Calculations on Rb6SnBr8 in R-3 with r2SCAN+rVV10 yield a mean Bader basin volume (Rb) of 28.3 Å³, a mean Bader basin volume (Sn) of 23.4 Å³ and a mean Bader basin volume (Br) of 42.9 Å³. With r2SCAN, we obtain for CuNi3P4Y2 in No. 115 a mean Bader basin volume (Y) of 14.1 Å³, a mean Bader basin volume (Ni) of 12.0 Å³, a mean Bader basin volume (Cu) of 12.0 Å³ and a mean Bader basin volume (P) of 17.1 Å³. With r2SCAN, we obtain for CsCu4S3 in No. 123 a mean Bader basin volume (Cs) of 33.1 Å³, a mean Bader basin volume (Cu) of 12.6 Å³ and a mean Bader basin volume (S) of 22.5 Å³. With r2SCAN+rVV10, we obtain for C12H13FO4 in P21 a mean Bader basin volume (C) of 8.8 Å³, a mean Bader basin volume (H) of 5.9 Å³, a mean Bader basin volume (O) of 16.3 Å³ and a mean Bader basin volume (F) of 16.9 Å³. Calculations on ZrAuZn in P-62m with r2SCAN yield a mean Bader basin volume (Zr) of 14.4 Å³, a mean Bader basin volume (Au) of 25.0 Å³ and a mean Bader basin volume (Zn) of 15.2 Å³. Calculations on HfMgZr2 in No. 123 with r2SCAN yield a mean Bader basin volume (Hf) of 22.0 Å³ and a mean Bader basin volume (Zr) of 29.1 Å³. With r2SCAN, we obtain for GaSi3Y3 in No. 44 a mean Bader basin volume (Y) of 16.7 Å³, a mean Bader basin volume (Ga) of 21.1 Å³ and a mean Bader basin volume (Si) of 25.2 Å³. Calculations on La2AsSe in I41/amd with r2SCAN+rVV10 yield a mean Bader basin volume (La) of 23.2 Å³, a mean Bader basin volume (As) of 35.3 Å³ and a mean Bader basin volume (Se) of 33.3 Å³. With r2SCAN, we obtain for LaNiSb in P63mc a mean Bader basin volume (La) of 22.8 Å³, a mean Bader basin volume (Ni) of 18.5 Å³ and a mean Bader basin volume (Sb) of 30.2 Å³. With r2SCAN, we obtain for Au6Bi2Si in No. 225 a mean Bader basin volume (Au) of 21.5 Å³, a mean Bader basin volume (Si) of 10.1 Å³ and a mean Bader basin volume (Bi) of 22.9 Å³. With r2SCAN+U, we obtain for O8PuRa6 in No. 225 a mean Bader basin volume (Ra) of 29.8 Å³, a mean Bader basin volume (Pu) of 16.6 Å³ and a mean Bader basin volume (O) of 18.1 Å³. With r2SCAN+rVV10, we obtain for TlPuGeS4 in P-1 a mean Bader basin volume (Tl) of 30.1 Å³, a mean Bader basin volume (Pu) of 20.4 Å³, a mean Bader basin volume (Ge) of 12.1 Å³ and a mean Bader basin volume (S) of 28.5 Å³. With r2SCAN+rVV10, we obtain for K2CeMgTe4 in P2/m a mean Bader basin volume (K) of 22.4 Å³, a mean Bader basin volume (Ce) of 21.2 Å³, a mean Bader basin volume (Mg) of 7.2 Å³ and a mean Bader basin volume (Te) of 50.6 Å³. With r2SCAN+U+rVV10, we obtain for Ag2Cl6Cu in No. 14 a mean Bader basin volume (Ag) of 17.8 Å³, a mean Bader basin volume (Cu) of 11.0 Å³ and a mean Bader basin volume (Cl) of 25.9 Å³. With r2SCAN, we obtain for Ga9Mg2Sn in No. 123 a mean Bader basin volume (Mg) of 6.3 Å³, a mean Bader basin volume (Ga) of 21.0 Å³ and a mean Bader basin volume (Sn) of 23.2 Å³. Calculations on B7CrNb3 in No. 63 with r2SCAN yield a mean Bader basin volume (Nb) of 12.0 Å³, a mean Bader basin volume (Cr) of 8.2 Å³ and a mean Bader basin volume (B) of 8.2 Å³. With r2SCAN, we obtain for Sr4AgAu3 in Pmm2 a mean Bader basin volume (Sr) of 21.6 Å³, a mean Bader basin volume (Ag) of 36.8 Å³ and a mean Bader basin volume (Au) of 38.8 Å³. Calculations on GeHfV in No. 139 with r2SCAN yield a mean Bader basin volume (Hf) of 15.3 Å³, a mean Bader basin volume (V) of 12.7 Å³ and a mean Bader basin volume (Ge) of 21.9 Å³. With r2SCAN, we obtain for AgHg3SbO6 in R-3c a mean Bader basin volume (Ag) of 19.1 Å³, a mean Bader basin volume (Hg) of 21.6 Å³, a mean Bader basin volume (Sb) of 8.9 Å³ and a mean Bader basin volume (O) of 12.8 Å³. Calculations on CInNbTa in No. 187 with r2SCAN yield a mean Bader basin volume (Ta) of 14.5 Å³, a mean Bader basin volume (Nb) of 14.4 Å³, a mean Bader basin volume (In) of 22.5 Å³ and a mean Bader basin volume (C) of 11.3 Å³. With r2SCAN, we obtain for ClO3Ra2Sc in No. 129 a mean Bader basin volume (Ra) of 27.2 Å³, a mean Bader basin volume (Sc) of 9.1 Å³, a mean Bader basin volume (O) of 15.4 Å³ and a mean Bader basin volume (Cl) of 30.2 Å³. Calculations on BiPb2Rb2Sb in No. 156 with r2SCAN+rVV10 yield a mean Bader basin volume (Rb) of 31.5 Å³, a mean Bader basin volume (Pb) of 43.2 Å³, a mean Bader basin volume (Bi) of 47.6 Å³ and a mean Bader basin volume (Sb) of 46.4 Å³. With r2SCAN, we obtain for ordered Hf0.5Zr0.5V2 in No. 22 a mean Bader basin volume (Hf) of 17.5 Å³, a mean Bader basin volume (Zr) of 16.4 Å³ and a mean Bader basin volume (V) of 17.1 Å³. Calculations on NaMgTiCl6 in C2/c with r2SCAN+U yield a mean Bader basin volume (Na) of 9.7 Å³, a mean Bader basin volume (Mg) of 5.5 Å³, a mean Bader basin volume (Ti) of 9.5 Å³ and a mean Bader basin volume (Cl) of 31.5 Å³. Calculations on CuMnGeS4 in Imma with r2SCAN yield a mean Bader basin volume (Cu) of 13.7 Å³, a mean Bader basin volume (Mn) of 9.8 Å³, a mean Bader basin volume (Ge) of 11.4 Å³ and a mean Bader basin volume (S) of 22.3 Å³. With r2SCAN+rVV10, we obtain for PdPtTe3 in No. 166 a mean Bader basin volume (Pd) of 17.8 Å³, a mean Bader basin volume (Pt) of 21.0 Å³ and a mean Bader basin volume (Te) of 26.7 Å³. Calculations on K3Pt2S4 in Cmcm with r2SCAN+rVV10 yield a mean Bader basin volume (K) of 21.7 Å³, a mean Bader basin volume (Pt) of 25.3 Å³ and a mean Bader basin volume (S) of 29.6 Å³. Calculations on Hf2TiNi3 in Pmmn with r2SCAN yield a mean Bader basin volume (Hf) of 14.4 Å³, a mean Bader basin volume (Ti) of 9.7 Å³ and a mean Bader basin volume (Ni) of 17.5 Å³. Calculations on Cs3Dy2YS6 in C2/m with r2SCAN+rVV10 yield a mean Bader basin volume (Cs) of 34.8 Å³, a mean Bader basin volume (Dy) of 15.9 Å³, a mean Bader basin volume (Y) of 14.7 Å³ and a mean Bader basin volume (S) of 32.0 Å³. With r2SCAN, we obtain for Pt8Ge in I4/mmm a mean Bader basin volume (Pt) of 15.7 Å³ and a mean Bader basin volume (Ge) of 11.5 Å³. With r2SCAN, we obtain for Fe4CoSiB2 in I4/mcm a mean Bader basin volume (Fe) of 10.0 Å³, a mean Bader basin volume (Co) of 9.4 Å³, a mean Bader basin volume (Si) of 12.2 Å³ and a mean Bader basin volume (B) of 7.9 Å³. With r2SCAN+U, we obtain for Mn5O12V4 in No. 15 a mean Bader basin volume (Mn) of 10.4 Å³, a mean Bader basin volume (V) of 7.9 Å³ and a mean Bader basin volume (O) of 12.5 Å³.